Compound	Space group	Theory	Remark	Result
BaPbTi₂O₆	I4mm	r2SCAN meta-GGA	-	volume of the unit cell (Z = 2) 260.4 Å³
YVO₂Se₂	P-4m2	PBE+rVV10L+U	doubtful: it relaxed to a cell whose proportions differ from the given one's by over 8%	volume of the unit cell 117.9 Å³; number of formula units Z 1
aluminium (Al)	-	PW91	-	volume of the unit cell (4 atoms) 66.25 Å³
Freon 13 (CClF₃)	Cmc2₁	MACE-MPA-0+D3(BJ) (machine-learned potential)	doubtful: it relaxed to a cell whose proportions differ from the given one's by over 8%	volume of the unit cell (Z = 4) 334.5 Å³
hexagonal Ge₂Bi₂Te₅	-	r²SCAN+rVV10	-	volume of the unit cell 280.6 Å³; number of formula units Z 1
AuPbAlAs₂	Pmmm	DFT-LDA	-	volume of the unit cell 132.8 Å³; number of atoms in the cell 5
ordered Al₀.₅In₀.₅Sb	R3m	DFT-LDA	-	volume of the unit cell (hexagonal axes) 367.7 Å³; number of atoms in the cell 12
MoSSe	Imm2	GFN1-xTB (tight binding)	doubtful: it relaxed to a cell whose proportions differ from the given one's by over 8%	volume of the unit cell 456.1 Å³; number of atoms in the cell 24
Cs₂RbIrO₆	Fm-3m	PET-OMat-S (machine-learned potential)	-	volume of the unit cell (Z = 4) 820.6 Å³
Mg3TiRh4	P4/mmm	r²SCAN+D3(BJ)-ATM	-	volume of the unit cell (Z = 1) 115.7 Å³
Hf₄GaP	P4/mcc	r2SCAN meta-GGA	-	volume of the unit cell (12 atoms) 222.5 Å³
BiVS₄	P2/m	PBE+D3(BJ)	-	volume of the unit cell 121.4 Å³; number of formula units Z 1; volume per atom 20.23 Å³
Pa₂MoO₆	I4/mmm	r2SCAN meta-GGA	-	volume of the unit cell 219.4 Å³; number of atoms in the cell 18
LiCoGa₅	P4/mbm	r2SCAN meta-GGA	-	volume of the unit cell (Z = 4) 411.9 Å³
Na₂MnCoAs₂	P-4m2	MACE-MPA-0 (machine-learned potential)	-	volume of the unit cell 111.5 Å³; number of formula units Z 1; volume per atom 18.58 Å³
CoCuBi3	P63mc	r2SCAN meta-GGA	-	volume of the unit cell 227.6 Å³; number of atoms in the cell 10
HgCu₄	I4/m	AM05	-	volume of the unit cell 131.3 Å³; number of formula units Z 2
In3Ga3Al2N8	Cm	PET-MAD-S 1.6 (machine-learned potential)	-	volume of the unit cell 404.0 Å³; number of formula units Z 2
Nb3Cr	P4/mmm	DFT (PBEsol)	-	volume of the unit cell 63.63 Å³; number of atoms in the cell 4
SbBN₂	P-4m2	DFT (PBEsol)	-	volume of the unit cell (Z = 1) 41.42 Å³
In₂S₂BrI	Cm	SCAN+rVV10	-	volume of the unit cell 363.6 Å³; number of formula units Z 2; volume per atom 30.30 Å³
wurtzite cadmium(II) selenide	P6₃mc	r2SCAN meta-GGA	-	volume of the unit cell (Z = 2) 115.5 Å³
TaWMo₂S₈	Cm	rev-vdW-DF2	-	volume of the unit cell (24 atoms) 432.9 Å³
Sr₂PtO₄	Cmmm	SG4	-	volume of the unit cell 233.2 Å³; number of formula units Z 2